DFT results

compound	functional	remark	phonon heat capacity C_v(500 K) in the harmonic approximation [kJ/(kg K)]	phonon heat capacity C_v(600 K) in the harmonic approximation [kJ/(kg K)]
amorphous Ge46As17Te24Se13	r2SCAN+rVV10	a learned potential made the glass	0.282	0.283